MgHfO3 [R-3] / WC / calculated Eg (direct) 4.943 eV
CsRbAs2F8 [C2] / r2SCAN (remark: doubtful) / hole eff. mass (directional harmonic avg.) 7.096 mₑ
KSnBr3 [Cmcm, no. 63] / r2SCAN / lattice parameter a 4.348 Å / cell length b 14.23 Å / c 10.99 Å
C15 YPt2(111)/hexagonal Tm(0001) / r2SCAN+rVV10 / interfacial work of separation 4.04 J/m^2 / closest atomic contact across the interface 2.61 Å / ΔΦ (film relative to the substrate) 1.50 eV
Zr2C [P-3m1, no. 164] / r2SCAN / modulus of elasticity in shear 51 GPa
BiScMoO6 [P-31c, no. 163], (11-24) facet, O-terminated, with O and BiScMoO2 beneath / r2SCAN / surface energy γ 0.50 J/m^2
Al2Sn(BO3)2F2 [I41/amd], Mg on Al's site, in the growth that favours it most / r2SCAN with HSE06 band edges (remark: further charges may be stable) / defect formation enthalpy with the Fermi energy at midgap 0.76 eV
CaIn2O4 [Pnma] / r2SCAN / ΔE(VB1–VB2) 0.00 eV
K6CaCl8 [Fm-3m, no. 225] / r2SCAN+rVV10 / Vzz(K) 0.91 ×10²¹ V/m² / EFG asymmetry parameter η at the K site 0.65 / unsigned quadrupole coupling constant (QCC) of K 1.32 MHz / highest ν_NQR(K) 0.705 MHz / Vzz(Ca) 0.00 ×10²¹ V/m²
olivine-type Mg2SnS4, Li dopant on a Mg site, 4c site (0.23, 0.25, 0.5) / r2SCAN with HSE06 band edges (remark: further charges may be stable) / ε(+/−) − Ev 0.79 eV / Ec − ε(+/−) 2.45 eV
PtCu2In [I-4m2, no. 119] / r2SCAN+SOC / electronic density of states near the Fermi level (within about 0.2 eV) 0.318 states/eV per atom / mean carrier speed at the Fermi energy 8.583 10⁵ m/s
Y2NiCu [Amm2, no. 38] / r2SCAN / modulus of elasticity in shear 23.9 GPa / tensile modulus 64.8 GPa / Poisson's ratio ν 0.36 / crystallographic density Dx 6.00 g/cc / bulk modulus of elasticity 75.4 GPa / A^U 0.33
SrNi2Zn3 [P6/mmm], Pt substituting for Ni, 1 in 12 / HSE06 / electronic density of states near the Fermi level (within about 0.4 eV) 0.382 states/eV per atom
K2OsNCl5 [Pnma] / r2SCAN / modulus of elasticity in shear 8.4 GPa / tensile modulus 21.3 GPa / Poisson's ratio ν 0.27 / crystallographic density Dx 3.40 g/cc / bulk modulus of elasticity 14.8 GPa / A^U 0.37
SiTe [Cmc21] / r2SCAN+rVV10 / energy above the hull (EAH) 58 meV/atom / energy of cohesion 3.68 eV atom⁻¹ / crystallographic density Dx 4.51 g/cc / formation energy per atom including spin-orbit coupling -0.017 eV atom⁻¹
Sr2CoO4 [Cmce, no. 64] / r2SCAN+U / effective valence band density of states (300 K) 9.7e+19 per cm³ / spacing between the uppermost valence band and the next one of like spin 0.15 eV / absolute energy difference between the majority- and minority-spin VBMs 0.13 eV
LiSrGaN2 [C2/m, no. 12], at T = 300 K / r2SCAN / cubic force at classical thermal amplitudes (% of harmonic) 17 / four-phonon share of heat-carrying phonon scattering in per cent 10 / coherences' conductivity κC as a percentage of total lattice thermal conductivity 16
MoSiGe [P3_212, no. 153], (0001) in-plane biaxial strain of +1.5% / PET-MAD-S 1.6 (machine-learned potential) (remark: without LO-TO splitting) / highest optical phonon frequency at Γ 351 cm-1
Dy3FeO6 [Cmc2_1, no. 36] / r2SCAN+U (remark: 4f levels left out) / energy above the hull (EAH) 15 meV/atom / crystallographic density Dx 8.01 g/cc / total magnetic moment μ_tot excluding 4f electrons 5 μB per formula unit
PtxMo1−xS2 (x = 0.762) [P-3m1, no. 164], randomly mixed alloy / r2SCAN+rVV10 / mean abs. μ_spin in Mo spheres 0.51 μB
MgPb3Se4 [P-43m] / r2SCAN (remark: doubtful: the cell is unstable against strain in DFT) / elastic constant C11 40.10 GPa / elastic constant C12 35.31 GPa / elastic constant C44 -13.28 GPa
La5Si3O [Fmmm, no. 69], Sb dopant on a Si site (9-fold site), substituted fraction x = 1/12 / r2SCAN+SOC / electronic density of states near the Fermi level (within about 0.4 eV) 0.775 states/eV per atom
zinc-blende CuF / OFR2 / net spin moment 0.04 μB per atom
NaSr3Si4 [Pmm2, no. 25] / r2SCAN / E_f -0.43 eV atom⁻¹